Computed values

According to DFT-r2SCAN, N4 Nb1 Ti3 (space group Cmmm) has a magnetization M of 0.00 μB/atom.

At the DFT-r2SCAN level, Ge3 Mo1 Ru3 Si1 (space group R3) shows a magnetization M of 0.00 μB/atom.

At the DFT-r2SCAN level, LiHoW2O8 (space group P2/c) (remark: 4f moments left out) shows a magnetization M of 0.00 μB/atom.

According to DFT-r2SCAN, Ni5 O6 (space group C2/m) has a magnetization M of 0.00 μB/atom.

At the DFT-r2SCAN level, ordered CuInTe1.5S0.5 (space group C2) shows a magnetization M of 0.00 μB/atom.

At the r2SCAN+U level, Li3 Ni4 O8 Sb1 (space group C2/m) shows a magnetization M of 0.25 μB/atom.

According to DFT-r2SCAN, F6 Mg1 Pa1 (space group I4/m) has a magnetization M of 0.12 μB/atom.

According to DFT-r2SCAN, hexagonal lanthanum oxysulfide has a magnetization M of 0.00 μB/atom.